Simulation summary

At the phonons alone in r2SCAN, at 300 K level, Cu7Zn2Al (space group Cmmm, orthorhombic) (spin-orbit: if heavy) shows a phonon contribution to the electrical resistivity at 300 K of 4.05 μΩ·cm and an electronic mean free path ℓ at T = 300 K from r²SCAN, with any spin–orbit coupling correction included of 19.6 nm.
At the phonons alone in PBEsol, with the spins held in order, at 300 K level, WMn3B4 (space group Cmc2_1, orthorhombic) shows a phonon contribution to the electrical resistivity at 300 K of 51.34 μΩ·cm and an electron mean free path due to electron-phonon scattering at 300 K of 3.2 nm.
According to the Boltzmann equation for a metal (on r2SCAN's electron-phonon coupling, with PBEsol's spin-orbit correction), LuZr2N3 (space group P-3m1, trigonal) (spin-orbit: if heavy) has a phonon contribution to the electrical resistivity at 300 K of 21.04 μΩ·cm, a ρ_ph(300 K) along the best-conducting direction (r2SCAN, SOC-corrected where applicable) of 18.75 μΩ·cm, a maximum-to-minimum directional resistivity ratio from r2SCAN with any spin-orbit coupling correction of 1.48, an electronic mean free path ℓ at T = 300 K from r²SCAN, with any spin–orbit coupling correction included of 6.0 nm, a Drude relaxation time at 300 K (r2SCAN, with any spin-orbit correction) of 6.4 fs and a r2SCAN resistivity of a square wire of width 8 nm at 300 K, including any spin-orbit correction of 29.5 μΩ·cm.
At the the Boltzmann equation for a metal (on r2SCAN's electron-phonon coupling, with PBEsol's spin-orbit correction) level, La2Ga2Te (space group R-3m, rhombohedral) (spin-orbit: if heavy) shows a phonon contribution to the electrical resistivity at 300 K of 55.04 μΩ·cm, a ρ_ph(300 K) along the best-conducting direction (r2SCAN, SOC-corrected where applicable) of 51.69 μΩ·cm, a maximum-to-minimum directional resistivity ratio from r2SCAN with any spin-orbit coupling correction of 1.10, an electronic mean free path ℓ at T = 300 K from r²SCAN, with any spin–orbit coupling correction included of 11.6 nm, a Drude relaxation time at 300 K (r2SCAN, with any spin-orbit correction) of 23.1 fs and a r2SCAN resistivity of a square wire of width 8 nm at 300 K, including any spin-orbit correction of 121.0 μΩ·cm.